[DFT-PBEsol] CeFe2Ga3 [P6/mmm] (remark: doubtful): formation energy = -0.3 eV/atom
[BEEF-vdW] SnCu3O4 [Pc] (remark: doubtful: it includes the strain energy of another functional's geometry): formation energy = -0.7 eV/atom
[DFT (r2SCAN)] NaVWO6 [Cc]: formation energy = -2.4 eV/atom
[optB88-vdW] CaPb2Br6 [R-3m]: formation energy = -1.6 eV/atom
[r2SCAN+rVV10] Na3Ba2NpS6 [C2/m]: formation energy = -1.8 eV/atom
[optB88-vdW] Sn3PbTe4 [Pm-3m] (remark: doubtful: it includes the strain energy of another functional's geometry): formation energy = -0.3 eV/atom
[DFT (r2SCAN)] TiCuGa2 [P4/mmm]: formation energy = -0.4 eV/atom
[PET-OMat-S (machine-learned potential)] ordered SnHgS0.5Se0.5Te [R3m]: formation energy = -0.2 eV/atom
[PBE+U] TlFeSi3O8 [P-1]: formation energy = -2.7 eV/atom
[DFT (LDA)] Zr3N [P6322] (remark: doubtful: it includes the strain energy of another functional's geometry): formation energy = -1.1 eV/atom
[r2SCAN+rVV10] Cu2CdI4 [P-42m]: formation energy = -0.4 eV/atom
[PET-MAD-S 1.6 (machine-learned potential)] Ta2WSi6 [C222]: formation energy = -0.4 eV/atom
[r2SCAN+rVV10] vacancy-ordered double perovskite Cs2SnBr6 [Fm-3m]: formation energy = -1.5 eV/atom
[optB88-vdW] AgCuCdSiSe4 [I-4]: formation energy = -0.3 eV/atom
[DFT (r2SCAN)] MnAl2 [Cmmm]: formation energy = -0.3 eV/atom
[DFT (r2SCAN)] Ru3Ti2Al [P-3m1]: formation energy = -0.9 eV/atom
[DFT (r2SCAN)] γ-brass Cu9Al4: formation energy = -0.2 eV/atom; vs experimental value: formation enthalpy = -294 kJ/mol, or -0.234 eV/atom (298 K)
[r2SCAN+rVV10] BiZrO3F [P-1]: formation energy = -2.8 eV/atom
[DFT (r2SCAN)] BeCd3S2Te2 [R3m]: formation energy = -0.7 eV/atom
[DFT (r2SCAN)] Sc2ReSi2 [P4/mbm]: formation energy = -0.8 eV/atom
[RPA@r2SCAN] NaLi4NBr2 [R-3m]: formation energy = -1.2 eV/atom
[hybrid DFT (HSE06)] Bi12SiO20 [I23]: formation energy = -1.3 eV/atom
[DFT (r2SCAN)] Ba3Lu4O9 [R3]: formation energy = -3.5 eV/atom
[hybrid DFT (HSE06)] Ca2Pt2Al [Immm] (remark: doubtful: it includes the strain energy of another functional's geometry): formation energy = -1.1 eV/atom